Calculations on AcMg2Ag [Cmcm] with r2SCAN meta-GGA yield an E_form of -0.2 eV atom⁻¹. With r2SCAN meta-GGA, we obtain for Li3Ta8Co8Ga3Sn5 [R3m] an E_form of -0.2 eV atom⁻¹. Calculations on Ti4Mn2O [Fd-3m] (without spin polarization) with r2SCAN meta-GGA yield an E_form of -0.9 eV atom⁻¹. With r2SCAN meta-GGA, we obtain for Sc4Pt2CuAu [R-3m] an E_form of -1.0 eV atom⁻¹. With r2SCAN meta-GGA, we obtain for Fe3Co4Sn [P4/mmm] an E_form of -0.1 eV atom⁻¹. Calculations on ScZn17Al [R3m] with r2SCAN meta-GGA yield an E_form of -0.1 eV atom⁻¹. With r²SCAN+rVV10, we obtain for NaAl2TaN4 [P-3m1] an E_form of -1.3 eV atom⁻¹. Calculations on Ba7Al4Sb9 [Pmmn] with r²SCAN+rVV10 yield an E_form of -1.0 eV atom⁻¹.